First-principles data

[r2SCAN] Ba6CuAg in P-31c, trigonal: Ag quadrupolar asymmetry parameter η_Q = 0.00
[r2SCAN] Hf3Ir2Ga3 in P-62m, hexagonal: Hf quadrupolar asymmetry parameter η_Q = 0.40, Ga-site V_zz = -6.78 ×10²¹ V/m², Ga quadrupolar asymmetry parameter η_Q = 0.03